Computed values

* monoclinic Cu2CdSiSe2Te2 (space group C2): DFT-r2SCAN unit-cell volume (Z = 2) 402.1 Å³
* monoclinic Ho3Ag2F11 (space group Pm): DFT-r2SCAN unit-cell volume (Z = 1) 225.4 Å³
* orthorhombic HfB (space group Cmcm): HSEsol+SOC unit-cell volume (8 atoms) 101.4 Å³
* triclinic KNaGa2O4 (space group P1): DFT-PBEsol unit-cell volume 272.8 Å³, number of formula units Z 3
* orthorhombic RuRh5Al6 (space group Immm): DFT-r2SCAN unit-cell volume (Z = 2) 316.1 Å³
* rhombohedral LaBiO3 (space group R-3): DFT-HSE06 unit-cell volume (hexagonal axes) 524.0 Å³, number of formula units Z 6
* tetragonal AgCd2GaS4 (space group I-42m): DFT-r2SCAN unit-cell volume 374.6 Å³, number of atoms in the cell 16
* tetragonal Cu2MnGeS4 (space group I-42m): DFT-PBEsol unit-cell volume 296.5 Å³, number of atoms in the cell 16, volume per atom 18.53 Å³
* rhombohedral Rb3WO3F3 (space group R3): optB88-vdW unit-cell volume (hexagonal axes, 30 atoms) 569.4 Å³
* triclinic SnGeBi2Te5 (space group P1): DFT-PBEsol unit-cell volume 290.8 Å³, number of atoms in the cell 9
* trigonal Na3ClBr2 (space group P-3m1): DFT (LDA) unit-cell volume 138.8 Å³, number of atoms in the cell 6
* GaSbO4 (space group P-421m): DFT-r2SCAN unit-cell volume 129.2 Å³, number of atoms in the cell 12